First-principles data

Formula, Symmetry, Theory, Lowest zone-centre optic mode frequency (negative when imaginary) [cm^-1]
ordered IrIn0.5Ga0.5, P4/mmm, MACE-MPA-0 (machine-learned potential), 57.25